Ba3SnH5 [R-3m] | r²SCAN | cell volume (hexagonal axes, Z = 6): 1284 Å³ | volume per atom: 23.77 Å³
rhombohedral Fe3CrO6 [R3] | GGA-PBE | cell volume (hexagonal axes): 301.4 Å³ | number of formula units Z: 3
SrAlSiH [P3m1] | r²SCAN | cell volume: 76.60 Å³ | number of atoms in the cell: 4 | volume per atom: 19.15 Å³
rhombohedral Al4AgCu3O8 [R-3m] | r²SCAN | cell volume (hexagonal axes, Z = 3): 488.2 Å³ | volume per atom: 10.17 Å³
rhombohedral NaPSe2 [R-3m] | r²SCAN | cell volume (hexagonal axes): 258.2 Å³ | number of formula units Z: 3
tetragonal ZnZr2Ag2 [I4/mmm] | PET-MAD-S 1.6 (machine-learned potential) | cell volume: 188.9 Å³ | number of atoms in the cell: 10 | volume per atom: 18.89 Å³
tetragonal NiNa3O2 [P4_2/mnm] | mBEEF | cell volume: 180.4 Å³ | number of formula units Z: 2
MgZr6S8 [Fm-3m] | r²SCAN | cell volume (Z = 4): 1127 Å³
double perovskite CdBa2TeO6 | mBEEF | cell volume (40 atoms): 597.0 Å³ | volume per atom: 14.93 Å³
MgTe [Fm-3m] | GGA-PBEsol | cell volume (Z = 4): 206.0 Å³
cubic AlLi2Ti [Fm-3m] | GGA-PBEsol | cell volume (16 atoms): 231.5 Å³
trigonal VMoS3Se [P3m1] | PBE+D3(BJ) | cell volume: 104.6 Å³ | number of formula units Z: 1